Computed values

| Crystal | Symmetry | Case | Functional | Remark | Result |
|---|---|---|---|---|---|
| amorphous HfAl2O5 | - | Mo on Al's site, mean over sites | DFT-HSE06 | this method failed its lab check; a learned potential made the glass | transition level above valence band (+3/+2) 1.57 eV; transition level below conduction band (+3/+2) 4.16 eV; transition level above valence band (+2/+1) 2.51 eV; transition level below conduction band (+2/+1) 3.22 eV; transition level above valence band (+1/0) 3.37 eV; transition level below conduction band (+1/0) 2.36 eV |
| Ti2Ni2AlSb | I-42d | holes | HSE06+SOC | - | Seebeck coefficient at 900 K (doping 1e+18 per cm³) -263 μV/K; Seebeck coefficient at 900 K (doping 1e+19 per cm³) 134 μV/K; Seebeck coefficient at 900 K (doping 1e+20 per cm³) 428 μV/K; Seebeck coefficient at 900 K (doping 1e+21 per cm³) 242 μV/K |
| ordered Sr0.5Ca0.5ZnF4 | I-4, No. 82 | (001) facet, terminated by 2 F, with CaZn beneath and, on the other side, terminated by 2 F, with SrZn beneath | DFT-r2SCAN | - | mean surface energy 0.56 J/m²; filled surface states above valence top 0.33 eV; mean tensile surface stress averaged over directions 0.5 N/m |
| TlSbP2S6 | P21, No. 4 | holes | HSE06+SOC | - | highest power factor over relaxation time (300 K) 15 ×10¹⁰ W/(m K² s); highest power factor over relaxation time (600 K) 23 ×10¹⁰ W/(m K² s); highest power factor over relaxation time (900 K) 24 ×10¹⁰ W/(m K² s) |
| TeSe2 | C2, No. 5 | (20-1) facet, terminated by half a layer of Te, with Se beneath, from the bulk band edges | r²SCAN+rVV10 | - | surface electron affinity 4.15 eV |
| HfGeBr6 | C2/m, No. 12 | - | r²SCAN+SOC | - | valence spin splitting 0.00 meV; valence spin splitting coefficient α 0.00 eV Å; conduction spin splitting 0.00 meV; conduction spin splitting coefficient α 0.00 eV Å |
| La4SnSbS2 | P2/m, No. 10 | - | r²SCAN+rVV10 | - | states at the Fermi level per eV per atom of its element (S 3p) 0.049 |
| IrRh3 | Pm-3m, No. 221 | Co dopant on a Rh site, 1 of 24 replaced | DFT-r2SCAN | - | density of states within about 0.4 eV of the Fermi level 1.192 states/eV per atom; spin polarisation near the Fermi level -0.42 %; net spin moment of the cell 1.951 μB; largest spin moment on one atom 2.111 μB |
| ZrPtGe | P63mc | - | DFT-PBEsol | - | bulk modulus 157 GPa |
| Pt2ZrGa | Fm-3m | - | DFT-r2SCAN | - | states at the Fermi level per eV per atom of its element (Pt 5d) 0.37; states at the Fermi level per eV per atom of its element (Zr 4d) 0.69; states at the Fermi level per eV per atom of its element (Ga 4s) 0.061; states at the Fermi level per eV per atom of its element (Ga 4p) 0.38 |
| AuInSe2 | P42/m | - | r²SCAN+rVV10 | - | rms displacement at 298 K (Au, c) 0.167 Å; rms displacement at 298 K (Au, perpendicular to c) 0.183 Å; rms displacement at 298 K (In, c) 0.137 Å; rms displacement at 298 K (In, perpendicular to c) 0.215 Å; rms displacement at 298 K (Se, c) 0.175 Å; rms displacement at 298 K (Se, perpendicular to c) 0.184 Å |
| Sr2SiO3Cl2 | I4/m | - | DFT-r2SCAN | - | mean phonon frequency (Sr) 126 cm-1; mean phonon frequency (Si) 591 cm-1; mean phonon frequency (O) 482 cm-1; mean phonon frequency (Cl) 144 cm-1 |